Formula & Space group & Case & Functional & Remark & Result \\
\hline
TlYSe2 & I4/mcm & - & HSE06+D3 & - & computed band gap 1.17 eV \\
intermetallic MnPt4 & C2/m, #12 & - & r²SCAN & - & stiffness coefficient c46 3.9 GPa \\
ZnFe(PO4)2 & P2_1/m, #11 & - & HSE & - & computed band gap 0.00 eV \\
La2Ni7Al3 & P2/m & - & r²SCAN & - & reflectance at 450 nm 50 %; reflectance at 550 nm 57 %; reflectance at 633 nm 61 %; reflectance at 650 nm 61 % \\
intermetallic BaPd2PtIn4 & R-3m, #166 & - & r²SCAN & - & CIELAB lightness 78; color coordinate a* 7; CIELAB yellow-blue coordinate b* 18; colour coordinate C* (CIELAB) 19 \\
Cd2SeS & P3m1 & 2 + 2 superlattice & HSE & - & VRH shear modulus G 17.13 GPa; modulus of elasticity (Hill average) 46.47 GPa; ν_VRH 0.356; polycrystalline longitudinal sound velocity 3.874 km s⁻¹; polycrystalline transverse sound velocity 1.830 km s⁻¹; θ_D from elastic constants 203.7 K \\
h-BN & P6_3/mmc, #194 & H–H complex (H(i)–H(i)) & HSE & - & net spin magnetic moment m_s at defect charge 0 0 μB; net spin magnetic moment m_s at defect charge -2 0 μB \\
molybdenum vanadium telluride MoVTe4 & P-3m1, #164 & - & PBEsol+DMFT & - & maximum PM-phase persistent d-shell moment 0.776 μB; maximum instantaneous local moment of a d shell 2.006 μB \\
HfCo4Au & F-43m & - & r²SCAN & - & CIELAB lightness 78; color coordinate a* 0.00; CIELAB yellow-blue coordinate b* 3; colour coordinate C* (CIELAB) 3 \\
C17H13N3O2S & P-1, #2 & - & r²SCAN+rVV10 & - & cell volume per atom 9.7 Å³/atom \\
Si & - & C–Te complex (C(i)–Te(Si)) & HSE & the host may rearrange around Te_Si–C_i(0); shallow levels aren't counted & lower limit of the stable charge-state range 0 e \\
lanthanum tin telluride La10Sn3Te3 & P-62m, #189 & - & r²SCAN & - & shear modulus 28 GPa; elastic modulus (E) 71 GPa \\
scandium titanium nitride ScTi2N2 & Immm, #71 & - & r²SCAN & - & 400–700 nm absorption cross section per volume of a sphere in water in the small-particle limit 16 μm²/μm³; 700–1350 nm absorption cross section per volume of a sphere in water in the small-particle limit 7.6 μm²/μm³ \\
lanthanum rhodium cobalt arsenide La2Rh4CoAs3 & P-4m2, #115 & - & PBEsol+DMFT & - & maximum PM-phase persistent d-shell moment 1.745 μB; maximum instantaneous local moment of a d shell 1.940 μB \\
cobalt nickel silicide Co3NiSi8 & Pm-3m, #221 & - & r²SCAN, harmonic & - & highest r2SCAN phonon frequency 415 cm⁻¹; lowest cell-doubling phonon frequency (r2SCAN, negative if imaginary) 115 cm⁻¹; r2SCAN ratio of the top to the bottom of the first phonon gap (1 if gapless) 1; harmonic ρc_v(298 K) from r2SCAN 2.754 MJ/(m³·K) \\
silver aluminum tin sulfide AgAlSnS4 & Imma, #74 & - & r²SCAN & - & ΔH_f -0.71 eV per atom \\
strontium calcium yttrium sulfide SrCa2YS4 & P2/m, #10 & - & r²SCAN & - & stiffness coefficient c44 56.9 GPa; stiffness coefficient c55 55.0 GPa; stiffness coefficient c66 45.8 GPa; stiffness coefficient c15 -15.2 GPa; stiffness coefficient c25 16.1 GPa; stiffness coefficient c35 -0.7 GPa \\
tin ruthenium iridium oxide SnRuIrO6 & P4_2nm, #102 & - & r²SCAN shifted to the HSE06 gap & - & refractive index for 589 nm light polarised normal to the c axis 3.16; real part of the refractive index for E ∥ c at 589 nm 2.82 \\
Ca2ThSi8O20 & I422 & - & r²SCAN & - & maximum longitudinal piezoelectric coefficient e_33* 0.00 C m⁻²; maximum longitudinal piezoelectric strain coefficient 0.0 pC/N; max. shear d coefficient 2.0 pC/N; magnitude of the hydrostatic piezoelectric coefficient d_h 0.0 pC/N; maximum g_33 over all directions 0.0 mV m/N; maximum thickness-mode electromechanical coupling coefficient k_t² 0.0 % \\
CH6Br3CaN3 & Pnma & - & r²SCAN+rVV10 & - & computed band gap 5.05 eV \\
ordered PdSe0.5S1.5 & P-3m1, #164 & - & PET-OMat-S (machine-learned potential) & doubtful: it includes the strain energy of another functional's geometry & ΔH_f -0.20 eV per atom \\
SrNi3(CO3)4 & R32, #155 & - & r²SCAN+U & - & magnitude of C_Q(Ni) 4.27 MHz; maximum nickel nuclear quadrupole resonance (NQR) frequency 2.13 MHz \\
C6H12Se2 & P-1, #2 & - & r²SCAN+D3(BJ) & doubtful & reciprocal of the direction-averaged inverse hole effective mass 4.171 m_e \\
silver iron indium oxide Ag2FeInO4 & C2/m, #12 & - & HSE & - & cell volume per atom 13.6 Å³/atom \\